Simulation summary

Crystal	Space group	Case	Functional	Proportion of states on the magnetic ions at the poorer edge of the DMFT band gap, defined as 0 if the gap is absent or set by a broad band [%]
CrB2	Cmmm	double counting: fixed, bands: r2scan, kelvin: 600	r2SCAN+DMFT at 600 K with a fixed double counting	0.00